First-principles data

| Formula | Space group | System | Method | Remark | Result |
|---|---|---|---|---|---|
| orthorhombic ordered FeSn0.5Si0.5 | #71 | - | PBEsol+DMFT | - | maximum dynamically screened moment of a d shell in the paramagnetic state 0.266 Bohr magnetons; max. instantaneous d moment 1.661 Bohr magnetons; quasiparticle mass enhancement 1.557 |
| triclinic Zn7GeS12H12Cl2F2 | #1 | - | DFT-r2SCAN | - | calculated density 2.60 g/cm³; cohesive energy 2.96 eV per atom |
| rhombohedral AlInSe3 | #155 | cell parameters taken from InAlS3 | DFT-PBEsol | - | theoretical smallest valence-to-conduction band gap at the same k-point 1.428 eV |
| CoNi2Ga | P4/mmm | - | TM | - | V/N 11.1 Å^3/atom |
| rhombohedral ordered Ba0.5Sr0.5S | #166 | - | r2SCAN+rVV10 | - | energy above the hull (EAH) 13 meV per atom; cohesive energy 5.04 eV per atom; calculated density 4.02 g/cm³ |
| orthorhombic ZnPd3La3 | #63 | - | DFT-r2SCAN | - | R(450 nm) 40 %; R(550 nm) 54 %; R(633 nm) 60 %; R(650 nm) 61 % |
| cubic IrLaP | #198 | - | DFT-r2SCAN | - | ΔHf -1.36 eV per atom |
| hexagonal MoTe2(0001) grown on InGaSb2(112) [zincblende (110)] | - | - | r2SCAN+rVV10 with HSE06 band edges | - | VBO (MoTe2 − InGaSb2) -0.68 eV; CBO (MoTe2 − InGaSb2) 0.41 eV |
| K2CO3 | P21/c | - | DFT-r2SCAN | without LO-TO splitting | highest phonon wavenumber at q = 0 (without LO–TO splitting) 1493 cm-1 |
| tetragonal In2Ba4N | #141 | - | DFT-r2SCAN | - | Fermi-level DOS projected onto Ba 5d orbitals (per eV per Ba atom) 0.44; Fermi-level DOS projected onto In 5s orbitals (per eV per In atom) 0.012; Fermi-level DOS projected onto In 5p orbitals (per eV per In atom) 0.86; Fermi-level DOS projected onto N 2p orbitals (per eV per N atom) 0.11 |
| monoclinic Sr3P14 | #14 | CB electrons | HSE06 + SOC | - | peak relaxation-time-normalized power factor at 300 K 19 ×10¹⁰ W/(m K² s); peak relaxation-time-normalized power factor at 600 K 33 ×10¹⁰ W/(m K² s); peak relaxation-time-normalized power factor at 900 K 39 ×10¹⁰ W/(m K² s) |
| tetragonal Pr4Si2O7Se3 | #141 | - | DFT-r2SCAN | - | m*_DOS (electrons) 3.8 mₑ; effective density of states for electrons at T = 300 K 1.9e+20 cm⁻³; gap to the next-higher conduction band 0.00 eV; effective hole mass 1.2 mₑ; mh* (DOS) 1.1 mₑ; NV (300 K) 2.8e+19 cm⁻³ |